Simulation summary

| Compound | Symmetry | Functional | Result |
|---|---|---|---|
| C13H12ClCuN9S | Cmc21 | r²SCAN+rVV10 | cell volume V (148 atoms) 1493 Å³ |
| CsRbLiGaAs2 | Pbcm | HSE06+D3 | cell volume V 1227 Å³; number of formula units Z 8; volume per atom 25.57 Å³ |
| PtAgCu₂ | I4/mmm, tetragonal | PET-MAD-S 1.6 (machine-learned potential) | cell volume V 111.2 Å³; number of atoms in the cell 8 |
| Mg₄Nb₂Pd₃Au₃ | I4/mmm, tetragonal | PET-OMat-S (machine-learned potential) | cell volume V 405.8 Å³; number of atoms in the cell 24 |
| Sr₂AsF | P4/nmm, tetragonal | DFT-r2SCAN | cell volume V (Z = 2) 199.4 Å³; volume per atom 24.93 Å³ |
| D019 MoRh₃ | - | DFT-r2SCAN | cell volume V (8 atoms) 112.0 Å³ |
| SrLi4Ge3 | P4/mmm | optB88-vdW | cell volume V 168.9 Å³; number of formula units Z 1 |
| Cs₂LiAsI₆ | P4/mmm, tetragonal | DFT-PBE | cell volume V (Z = 1) 432.4 Å³ |